DFT results

Mg5ZnIn8 [#82] | r²SCAN | 450 nm reflectance: 85 % | 550 nm reflectance: 83 % | 633 nm reflectance: 83 % | 650 nm reflectance: 83 %
PbPaWO6 [P-31c] | r²SCAN | formation enthalpy: -2.6 eV/atom